Simulation summary

compound  symmetry  theory  remark  result
CIn2La6N  Fm-3m, no. 225  DFT (r2SCAN)  -  unit cell volume (Z = 4) 1126 Å³
Al2Cu3Ti  P6_3/mmc, no. 194  hybrid DFT (HSE06)  -  unit cell volume 164.5 Å³; number of formula units Z 2; volume per atom 13.71 Å³
BeTe3Zn2  Imm2, no. 44  PET-MAD-S 1.6 (machine-learned potential)  -  conventional cell volume (Z = 2) 317.8 Å³
Al4Ru2Sc3Ti3  I4/mmm, no. 139  DFT (r2SCAN)  -  unit cell volume (Z = 2) 401.0 Å³
RuIrO4  Cmmm  DFT (r2SCAN)  -  volume of the unit cell (12 atoms) 126.4 Å³
Tl2SeO4  Pnma  revTPSS  it relaxed far from the starting structure  volume of the conventional unit cell (Z = 4) 534.8 Å³
Ca3O4Sr  Pm-3m, no. 221  rSCAN  -  unit cell volume 117.9 Å³; number of formula units Z 1; volume per atom 14.73 Å³
Zr4FeRh  P4/mcc  DFT (r2SCAN)  -  volume of the unit cell (Z = 2) 233.9 Å³; volume per atom 19.49 Å³